Simulation summary

crystal; symmetry; case; method; result
Li3Y3Te2O12; Ia-3d; -; HSE06; "calculated lowest direct bandgap 5.58 eV; calculated band gap with SOC 5.58 eV; volumetric mass density 5.30 g/cc; signed distance to the hull of all other phases (positive above) -35 meV per atom"
RuSi0.891Ge0.109; P213; random alloy; HSE06; "calculated lowest direct bandgap 0.83 eV; calculated band gap bowing parameter 0.21 eV"
SnCdTl₂Te₄; I-42m, tetragonal; -; HSE06; "calculated lowest direct bandgap 0.92 eV; calculated band gap with SOC 0.68 eV; calculated lowest direct bandgap including spin-orbit interaction 0.76 eV"
Cs2NaMnO4; P21/m; -; HSE06; calculated lowest direct bandgap 3.60 eV